{"formula": "BeSiAsP", "sg": "Cc, #9", "case": "Al replacing Si", "xc": "hybrid DFT (HSE06)", "acceptor level (0/−) above Ev [eV]": 0.05, "acceptor level (0/−) below Ec [eV]": 1.66}